DFT results

zircon-type LuPO4 (I41/amd) | AM05 | volume of the unit cell 277.2 Å³ | number of atoms in the cell 24
Co9S8 (No. 225) | r²SCAN | volume of the unit cell 916.6 Å³ | number of atoms in the cell 68